{"compound": "Y8Si3Te3Se", "space_group": "R-3m", "method": "r2SCAN+rVV10", "resistivity times mean free path along worst axis [×10⁻¹⁶ Ω m²]": 50.9}
{"compound": "Sc4GeCBi", "space_group": "Cmcm", "method": "r²SCAN", "resistivity times mean free path along worst axis [×10⁻¹⁶ Ω m²]": 28.0}
{"compound": "La2RhPt3As4 (lanthanum rhodium platinum arsenide)", "space_group": "P-4m2", "method": "r²SCAN", "resistivity times mean free path along worst axis [×10⁻¹⁶ Ω m²]": 45.6}
{"compound": "YNiP2 (yttrium nickel phosphide)", "space_group": "I-4m2", "method": "r²SCAN", "resistivity times mean free path along worst axis [×10⁻¹⁶ Ω m²]": 17.3}
{"compound": "Au2Ge2Bi", "space_group": "I4/mmm", "method": "r²SCAN", "resistivity times mean free path along worst axis [×10⁻¹⁶ Ω m²]": 24.1}
{"compound": "Sc8PTe3Se3", "space_group": "R-3m", "method": "r²SCAN", "resistivity times mean free path along worst axis [×10⁻¹⁶ Ω m²]": 80.7}
{"compound": "Sc4Rh3Ga intermetallic", "space_group": "P4/mmm", "method": "r²SCAN", "resistivity times mean free path along worst axis [×10⁻¹⁶ Ω m²]": 21.2}
{"compound": "V3Mo3Ge2 (vanadium molybdenum germanide)", "space_group": "R32", "method": "r²SCAN", "resistivity times mean free path along worst axis [×10⁻¹⁶ Ω m²]": 19.9}
{"compound": "Y2RhCu", "space_group": "P21/m", "method": "r²SCAN", "resistivity times mean free path along worst axis [×10⁻¹⁶ Ω m²]": 22.9}
{"compound": "AgCu7F12 (silver copper fluoride)", "space_group": "R-3", "method": "r2SCAN+U", "resistivity times mean free path along worst axis [×10⁻¹⁶ Ω m²]": 147, "spin polarisation of current [%]": -100}
{"compound": "Nb2W3Mo2 intermetallic", "space_group": "R-3m", "method": "r²SCAN", "resistivity times mean free path along worst axis [×10⁻¹⁶ Ω m²]": 10.0}
{"compound": "Y2SnSi (yttrium tin silicide)", "space_group": "Amm2", "method": "r²SCAN", "resistivity times mean free path along worst axis [×10⁻¹⁶ Ω m²]": 73.5}
{"compound": "Ca3Au4Ga4", "space_group": "Immm", "method": "r²SCAN", "resistivity times mean free path along worst axis [×10⁻¹⁶ Ω m²]": 19.1}
{"compound": "Y2Au3Zn2 intermetallic", "space_group": "Cmcm", "method": "r²SCAN", "resistivity times mean free path along worst axis [×10⁻¹⁶ Ω m²]": 31.0}
{"compound": "Fe4Co intermetallic", "space_group": "R-3m", "method": "r²SCAN", "resistivity times mean free path along worst axis [×10⁻¹⁶ Ω m²]": 12.9, "spin polarisation of current [%]": 72}
{"compound": "LaMg2Ir2 intermetallic", "space_group": "I4/mmm", "method": "r²SCAN", "resistivity times mean free path along worst axis [×10⁻¹⁶ Ω m²]": 38.3}